DFT results

Compound & Space group & Functional & Electron effective mass [m_0] \\
\hline
MgHgSe$_2$ & P1 & r2SCAN+rVV10 & 0.19 \\